HSE06 run on YCoNiGe₂ (#119) finished: calculated bandgap energy = 0.00 eV
HSE03 run on ordered In₀.₄Ga₀.₆As₀.₂Sb₀.₈ (#44), (100) facet, slab thickness = 4.4 Å finished: calculated bandgap energy = 1.20 eV
SOGGA run on Ir2PdNi (R-3m) finished: calculated bandgap energy = 0.00 eV
HSE06 run on ordered Sc₃CSe₀.₅S₁.₅ (#12) finished: calculated bandgap energy = 0.00 eV